Computed values

r²SCAN gives CaScPd2As2 (P63/mmc) a closest Pd–As contact distance of 2.51 Å, a closest Sc–Pd contact distance of 2.83 Å and a closest Ca–As contact distance of 3.13 Å. r²SCAN gives Ga(SO4)F (P-1) (at 600 K) a percentage ratio of third-order to harmonic forces under classical thermal sampling of 18, a percentage of the inverse lifetime of heat-carrying phonons due to four-phonon collisions of 36 and a percentage of lattice thermal conductivity from wave-like tunnelling of 23. r2SCAN+rVV10 gives the 237Np Mössbauer spectrum of CdNpI₆ (P3̄1m, No. 162) a δIS (Np, rel. to NpAl₂) of 2 mm/s. r²SCAN predicts that the fluorine-lanthanum pair (Fᵢ–La_{Hf}) in monoclinic HfO₂ (P2₁/c, No. 14) (remark: the host may rearrange around La_Hf–F_i(0)) has an E(-2/0) - E_VBM of 1.11 eV. HSE06+SOC predicts that electrons in Ag₄Hg₃Sn₂Se₉ (P1, No. 1) has a peak relaxation-time-normalized power factor at 300 K of 1.5 ×10¹⁰ W/(m K² s), a peak relaxation-time-normalized power factor at 600 K of 4.3 ×10¹⁰ W/(m K² s) and a peak relaxation-time-normalized power factor at 900 K of 7.6 ×10¹⁰ W/(m K² s). r²SCAN predicts that La₂Ni₂Pd (P4/mbm, No. 127) has a 4d-projected electron count per Pd site in the occupied bands of 9.3 and a centre of gravity of the occupied Pd 4d states with respect to the Fermi energy of -2.86 eV. r²SCAN predicts that Ba4PdIn (P21/m) has a Vzz(Pd) of -4.12 ×10²¹ V/m², a palladium electric field gradient (EFG) asymmetry parameter of 0.69, a Pd quadrupolar coupling constant CQ (absolute value) of 65.8 MHz, a highest pure quadrupole resonance frequency of palladium of 18.3 MHz, a Vzz(In) of -4.77 ×10²¹ V/m² and an indium electric field gradient (EFG) asymmetry parameter of 0.12. r²SCAN gives IrLiIn₂ (Fm3̄m, No. 225) (keeping the IrRhIn₂ lattice) an electron-phonon coupling strength λ of 0.387 and an electron mean free path (EMFP) at 300 K of 12.52 nm. r²SCAN gives Sc₆GeS₄(001) surface (Cmcm, No. 63) (terminated by half a layer of Sc over S and Sc) a surface energy per unit area of 1.16 J m⁻². r²SCAN gives LuYO₃(110) surface (C2, No. 5) (terminated by YO₃ over Lu₃O₃, from the bulk band edges) a valence band maximum below the vacuum level of 5.18 eV. r²SCAN gives PbMgGeS4 (I-4) a magnetic moment per atom of 0.00 μB/atom. r2SCAN shifted to the HSE06 gap gives Ca3B2S6 (C2/c) a refractive index n (λ → ∞) of 2.18, an ion-clamped dielectric constant of 4.76, a real part of the complex refractive index at 589 nm of 2.27, a birefringence in the long-wavelength limit of 0.198, an optical birefringence at 589 nm of 0.225 and an Abbe's number of 19. r2SCAN+rVV10 with HSE06 band edges gives an interstitial hydrogen atom in LiNbCl₆ (R3̄, No. 148) (remark: further charges may be stable; The perfect crystal gains by a distortion that a defect or a carrier set off in another calculation, so it is probably unstable at 0 K, and these numbers are for the undistorted form) an emission bandwidth at 300 K for hole capture by a center of charge 0 of 0.47 eV. r2SCAN with the gap of HSE06, with independent particles gives CaFe2O4-type SrY₂O₄ a largest principal refractive index at 450 nm of 1.98. r²SCAN predicts that ScZrRuRh (P4mm, No. 99) has an unscreened plasma energy of the conduction electrons of 3.60 eV, a lowest bare plasma energy over all polarisations of 3.05 eV, a lowest plasmon energy of 11.71 eV, a localised surface plasmon Q factor (−ε1/ε2) for 633 nm light of 0.06, a total solar absorptance of an opaque surface of 44 % and a light transmittance τv of a 10 nm layer of 30 %. r²SCAN gives Cu₃Al (R3̄m, No. 166) an ε2 at 0.5 eV excluding the intraband (Drude) term of 28, an ε2 at 0.75 eV excluding the intraband (Drude) term of 28, an ε2 at 1 eV excluding the intraband (Drude) term of 21, an ε2 at 1.25 eV excluding the intraband (Drude) term of 19, an ε2 at 1.5 eV excluding the intraband (Drude) term of 8.6 and an ε2 at 2 eV excluding the intraband (Drude) term of 4.5.